compound & symmetry & method & CIELAB lightness L* & CIELAB a* (+ red, − green) & yellowness (b*) & C*$_{ab}$ \\
\hline
Y$_4$N$_3$S & R$\bar{3}$m, no. 166 & r2SCAN & 36 & 6 & -23 & 24 \\
MgPd4PtAs & P4/mmm & r2SCAN & 82 & 1 & 4 & 5 \\
Cu$_3$Ag & P4/mmm, no. 123 & r2SCAN & 86 & 3 & 8 & 9 \\
Ca3Pt7Al2 & R-3m & r2SCAN & 83 & -1 & 3 & 3 \\
CaMg6In2 & P4/mmm & r2SCAN & 90 & 2 & 0.00 & 2 \\
InSn$_4$Bi & C2/m, no. 12 & r2SCAN & 92 & -1 & 0.00 & 1 \\
Ta5Cu & C2/m & r2SCAN & 82 & 1 & 5 & 5 \\
ScZr$_3$Nb & P$\bar{1}$, no. 2 & r2SCAN & 81 & 1 & -1 & 1 \\
HfNiRhZn & I$\bar{4}$m2, no. 119 & r2SCAN & 75 & 3 & 3 & 4 \\
Ba$_2$Pd$_3$InSb$_4$ & P$\bar{4}$m2, no. 115 & r2SCAN+rVV10 & 71 & 1 & 2 & 2 \\
Ta14NbRu & Cmmm & r2SCAN & 77 & 0.00 & 2 & 2 \\
V$_2$Ni$_4$Pt$_3$ & C2/m, no. 12 & r2SCAN & 87 & 0.00 & 1 & 1 \\
Ca$_2$Cu$_4$Ga$_3$ & Cmce, no. 64 & r2SCAN & 87 & 0.00 & 7 & 7 \\
CaNi$_4$Sn & F$\bar{4}$3m, no. 216 & r2SCAN & 74 & 0.00 & 2 & 2 \\
Ni$_5$AuAl$_6$ & Cmmm, no. 65 & r2SCAN & 73 & -6 & -9 & 11 \\
BaGa2Al4 & Cmmm & r2SCAN & 86 & -1 & -2 & 2 \\
ordered HfGe$_{0.5}$Si$_{0.5}$ & Amm2, no. 38 & r2SCAN & 75 & 1 & 1 & 1 \\
Ba$_2$Ir$_2$ZnSn$_3$ & Cm, no. 8 & r2SCAN & 70 & 3 & 1 & 3 \\
La8RhAg2 & C2/m & r2SCAN & 84 & 0.00 & 5 & 5 \\
Ta4Ni2N & Fd-3m & r2SCAN & 77 & 2 & 2 & 3 \\
PdInGa$_2$ & Cmcm, no. 63 & r2SCAN & 88 & 0.00 & -1 & 1 \\
Sc$_3$Pt$_2$In$_3$ & P$\bar{6}$2m, no. 189 & r2SCAN & 80 & 0.00 & 8 & 8 \\
Sc$_2$FeGeC & P4/mmm, no. 123 & r2SCAN & 73 & 0.00 & -1 & 1 \\
FeNi & Fd$\bar{3}$m, no. 227 & r2SCAN & 83 & -2 & 1 & 3 \\
Au5Bi6 & C2/m & r2SCAN+rVV10 & 88 & 1 & 1 & 1 \\
BaPtZn$_2$P & I4mm, no. 107 & r2SCAN & 69 & 2 & -6 & 6 \\
PtTe & Cmcm, no. 63 & r2SCAN & 78 & 3 & 2 & 4 \\
skutterudite LaRu$_4$P$_{12}$ & - & r2SCAN & 73 & -1 & -1 & 1 \\
ZrCuZn$_{11}$ & C2/m, no. 12 & r2SCAN & 79 & 4 & -3 & 5 \\
Ir5In6 & Immm & r2SCAN & 75 & 3 & 4 & 5 \\
PtSnSi & R$\bar{3}$m, no. 166 & r2SCAN & 84 & 6 & 7 & 9 \\
V$_3$B$_3$C & Cmcm, no. 63 & r2SCAN & 80 & -2 & 6 & 6 \\